DFT results

* ScLa3S6 (No. 58): DFT-r2SCAN elastic modulus c44 44.9 GPa, elastic modulus c55 38.6 GPa, elastic modulus c66 34.4 GPa
* C12H13NOS (No. 4): r²SCAN+rVV10 elastic modulus c46 2.2 GPa
* C22H24CuN6O10 (P-1): r²SCAN+rVV10 elastic modulus c11 32.0 GPa, elastic modulus c12 18.6 GPa, elastic modulus c13 15.8 GPa, elastic modulus c22 33.9 GPa, elastic modulus c23 12.0 GPa, elastic modulus c33 22.2 GPa
* ZnCdSeS (No. 160): DFT-r2SCAN elastic modulus c11 90.2 GPa, elastic modulus c12 41.5 GPa, elastic modulus c13 41.5 GPa, elastic modulus c33 117 GPa, elastic modulus c44 18.8 GPa, elastic modulus c14 -8.4 GPa
* Al4PdBa (No. 51): DFT-r2SCAN elastic modulus c11 117 GPa, elastic modulus c12 43.1 GPa, elastic modulus c13 23.6 GPa, elastic modulus c22 125 GPa, elastic modulus c23 37.1 GPa, elastic modulus c33 73.5 GPa
* Au2YO4 (No. 15): DFT-r2SCAN elastic modulus c11 231 GPa, elastic modulus c12 113 GPa, elastic modulus c13 115 GPa, elastic modulus c22 277 GPa, elastic modulus c23 125 GPa, elastic modulus c33 229 GPa
* SnInIrCa (No. 36): DFT-r2SCAN elastic modulus c11 148 GPa, elastic modulus c12 48.7 GPa, elastic modulus c13 83.5 GPa, elastic modulus c22 116 GPa, elastic modulus c23 50.5 GPa, elastic modulus c33 118 GPa
* Mn3MgO7 (No. 148): r²SCAN+U elastic modulus c15 -0.1 GPa
* Zn4Cu3Ru (No. 123): DFT-r2SCAN elastic modulus c11 225 GPa, elastic modulus c12 81.4 GPa, elastic modulus c13 144 GPa, elastic modulus c33 158 GPa, elastic modulus c44 103 GPa, elastic modulus c66 48.0 GPa
* C32H30CoN2O10 (No. 2): r²SCAN+rVV10 elastic modulus c11 25.4 GPa, elastic modulus c12 12.9 GPa, elastic modulus c13 12.6 GPa, elastic modulus c22 19.2 GPa, elastic modulus c23 17.9 GPa, elastic modulus c33 60.6 GPa
* C9H14ClNO4 (No. 2): r²SCAN+rVV10 elastic modulus c24 -3.0 GPa, elastic modulus c25 1.0 GPa, elastic modulus c26 2.3 GPa, elastic modulus c34 2.8 GPa, elastic modulus c35 3.1 GPa, elastic modulus c36 0.2 GPa
* Zn3TaTi2 (No. 123): DFT-r2SCAN elastic modulus c11 241 GPa, elastic modulus c12 61.9 GPa, elastic modulus c13 103 GPa, elastic modulus c33 180 GPa, elastic modulus c44 119 GPa, elastic modulus c66 44.7 GPa
* RuCuBaO5 (No. 2): DFT-r2SCAN elastic modulus c11 133 GPa, elastic modulus c12 53.7 GPa, elastic modulus c13 54.9 GPa, elastic modulus c22 187 GPa, elastic modulus c23 66.3 GPa, elastic modulus c33 138 GPa
* Sc6Se5 (No. 12): DFT-r2SCAN elastic modulus c11 128 GPa, elastic modulus c12 46.7 GPa, elastic modulus c13 61.2 GPa, elastic modulus c22 127 GPa, elastic modulus c23 58.4 GPa, elastic modulus c33 114 GPa
* Pt2Co (No. 139): DFT-r2SCAN elastic modulus c11 457 GPa, elastic modulus c12 112 GPa, elastic modulus c13 176 GPa, elastic modulus c33 324 GPa, elastic modulus c44 105 GPa, elastic modulus c66 58.2 GPa
* Ba2SeS (Pmmn): r²SCAN+rVV10 elastic modulus c44 17.2 GPa, elastic modulus c55 42.4 GPa, elastic modulus c66 17.2 GPa
* BaZnAl3 (I4mm): DFT-r2SCAN elastic modulus c11 101 GPa, elastic modulus c12 18.9 GPa, elastic modulus c13 42.7 GPa, elastic modulus c33 84.5 GPa, elastic modulus c44 53.7 GPa, elastic modulus c66 39.2 GPa
* TiAsS4 (P2/m): r²SCAN+rVV10 elastic modulus c11 159 GPa, elastic modulus c12 42.0 GPa, elastic modulus c13 13.2 GPa, elastic modulus c22 130 GPa, elastic modulus c23 8.4 GPa, elastic modulus c33 32.4 GPa
* Rh3NiGe4 (No. 6): DFT-r2SCAN elastic modulus c11 316 GPa, elastic modulus c12 131 GPa, elastic modulus c13 129 GPa, elastic modulus c22 196 GPa, elastic modulus c23 133 GPa, elastic modulus c33 246 GPa
* Al2MgCa2Si3O12 (No. 2): DFT-r2SCAN elastic modulus c45 -12.8 GPa, elastic modulus c46 -3.1 GPa, elastic modulus c56 -1.1 GPa
* Sc4AsSe3 (No. 65): DFT-r2SCAN elastic modulus c44 35.7 GPa, elastic modulus c55 84.4 GPa, elastic modulus c66 35.7 GPa
* La3FeZn (C2/m): DFT-r2SCAN elastic modulus c11 58.0 GPa, elastic modulus c12 20.0 GPa, elastic modulus c13 27.4 GPa, elastic modulus c22 42.7 GPa, elastic modulus c23 25.3 GPa, elastic modulus c33 51.4 GPa
* AuAgLa2 (No. 26): DFT-r2SCAN elastic modulus c11 90.0 GPa, elastic modulus c12 53.4 GPa, elastic modulus c13 45.9 GPa, elastic modulus c22 87.7 GPa, elastic modulus c23 56.5 GPa, elastic modulus c33 74.6 GPa
* neodymium tungstate (Nd2W3O12) (No. 15): DFT-r2SCAN elastic modulus c11 130 GPa, elastic modulus c12 34.3 GPa, elastic modulus c13 47.0 GPa, elastic modulus c22 118 GPa, elastic modulus c23 49.5 GPa, elastic modulus c33 126 GPa